DFT results

With MACE-MPA-0 (machine-learned potential), we obtain for tetragonal Ge1 Hf3 O8 (P4/mmm) a unit-cell volume (12 atoms) of 126.6 Å³.